monoclinic lanthanum ruthenium lead silicide (LaRuPbSi) (P21/m, monoclinic), +1% uniaxial strain along [010]
functional: r²SCAN
longest Si bond length in the first coordination shell: 2.739 Å
strain averaged over the two transverse directions: -0.284 %